Simulation summary

## In3 Na3 S5 Se1 [P31m, trigonal]
DD-r2SCANH results
theoretical band gap: 3.36 eV

## C28H18Cl6 [P-1]
r2SCAN+rVV10 shifted to the HSE06 gap results
refractive index at 589 nm at 33° to the c axis: 1.75
n (λ = 589 nm, E at 18° to a): 1.86
principal refractive index at 589 nm (50° from b): 1.96

## Ca2LaIr intermetallic [Cmcm, orthorhombic]
vdW-DF-cx results
formation energy per atom: -0.37 eV per atom

## thallium silver manganese bromide TlAgMnBr4 [P21/m, monoclinic]
HSE results
theoretical band gap: 3.86 eV

## Sr4ScO5 [P-1]
r²SCAN results
formation energy per atom: -2.94 eV per atom

## NbMo3Ga2C2 [P3m1]
r²SCAN results
interband imaginary permittivity ε″ at 0.5 eV: 35
interband imaginary permittivity ε″ at 0.75 eV: 32
interband imaginary permittivity ε″ at 1 eV: 41
interband imaginary permittivity ε″ at 1.25 eV: 39
interband imaginary permittivity ε″ at 1.5 eV: 22
interband imaginary permittivity ε″ at 2 eV: 15

## ordered Cd0.75Zn0.25Se [P-43m, cubic]
r2SCAN and r2SCAN+rVV10 results
remark: signs depend on the cell's orientation
41 component of the linear electro-optic tensor r: -3.54 pm/V

## Zn7Ga4Al intermetallic [P-3m1, trigonal]
r²SCAN results
average Bader volume per Zn atom: 15.2 Å3
average Bader volume per Ga atom: 16.6 Å3
average Bader volume per Al atom: 13.6 Å3

## Bi2(SO4)3 (bismuth sulphate) [C2/c, monoclinic], p-type transport
r2SCAN + SOC results
thermopower S with 1e+18 carriers/cm³ at 600 K: 790 uV/K
thermopower S with 1e+19 carriers/cm³ at 600 K: 592 uV/K
thermopower S with 1e+20 carriers/cm³ at 600 K: 393 uV/K
thermopower S with 1e+21 carriers/cm³ at 600 K: 190 uV/K

## Ti6Bi2N [P-3m1]
r²SCAN results
density of states within about 0.4 eV of the Fermi energy: 0.963 states/eV per atom

## calcium oxide CaO3 [Aea2, orthorhombic]
r²SCAN results
average on-site force constant of Ca: 132 N/m
average on-site force constant of O: 227 N/m

## barium zinc silicide Ba3ZnSi2 [P21/c, monoclinic]
r²SCAN results
maximum polar LO phonon wavenumber: 387 cm^-1

## C12H13ClO4 [P-1, triclinic]
r2SCAN+rVV10 results
energy above hull (E_hull): 295 meV per atom
cohesion energy: 4.75 eV per atom
theoretical density: 1.51 g/cm³

## Pa-3 CuS2(100)/P4/nmm BaHBr(001) Schottky contact
r2SCAN+rVV10 with HSE06 band edges results
remark: this method failed a lab check: a barrier's change between two metals on one substrate
electron injection barrier: 3.16 eV
hole injection barrier: 0.92 eV

## lanthanum zinc fluoride LaZnF5 [C2/c, monoclinic]
r²SCAN results
formation energy per atom: -3.58 eV per atom

## strontium mercury silicide SrHgSi [P63/mmc, hexagonal]
SOGGA results
lowest optical phonon frequency at Γ (imaginary shown as negative): 48.79 cm^-1

## Ta3Ni intermetallic [Pm-3n, cubic]
GGA-PBEsol results
remark: without LO-TO splitting
highest-frequency Γ mode without LO–TO splitting: 271 cm^-1

## barium lanthanum oxide BaLa2O4 [Fd-3m, cubic], point defect V_{Ba}
HSE results
(2+/1+) thermodynamic transition level above the valence band edge: 0.33 eV
(2+/1+) thermodynamic transition level below the conduction band edge: 4.50 eV
(1+/0) thermodynamic transition level above the valence band edge: 1.16 eV
(1+/0) thermodynamic transition level below the conduction band edge: 3.68 eV
(0/2-) thermodynamic transition level above the valence band edge: 1.35 eV
(0/2-) thermodynamic transition level below the conduction band edge: 3.49 eV

## ReO3F (rhenium trioxide fluoride) [P2/c, monoclinic]
r2SCAN+rVV10 results
heat capacity per unit mass at constant volume and 298 K: 0.355 J g⁻¹ K⁻¹

## In3 Se1 Te2 [I4/mmm, tetragonal]
r2SCAN+rVV10 results
remark: metallic, and in good metals electrons carry most of the heat
Pugh ratio (K/G): 3.16
speed of sound (longitudinal): 3.31 km/s
transverse acoustic velocity: 1.56 km/s
Debye sound velocity vD: 1.76 km/s
θD: 172 K
κ_min: 0.39 W/mK

## SrMo0.5Co0.5O3 [Pm-3m], random alloy
r2SCAN+U results
average volume per atom: 12.4 A^3/atom

## Sr2SiS8O28 [P21/c]
r²SCAN results
average Bader volume per Sr atom: 16.7 Å3
average Bader volume per Si atom: 2.5 Å3
average Bader volume per S atom: 3.7 Å3
average Bader volume per O atom: 16.0 Å3

## Ba3 P6 Si4 [P21/m, monoclinic], point defect H_{i}
DD-RSH-CAM results
(1+/0) thermodynamic transition level above the valence band edge: 1.13 eV
(1+/0) thermodynamic transition level below the conduction band edge: 0.00 eV

## TiPd2Pt9 intermetallic [P4/mmm, tetragonal]
r²SCAN results
Ti 3d partial density of states at the Fermi level per eV per Ti atom: 0.29
Pd 4d partial density of states at the Fermi level per eV per Pd atom: 1.13
Pt 5d partial density of states at the Fermi level per eV per Pt atom: 1.15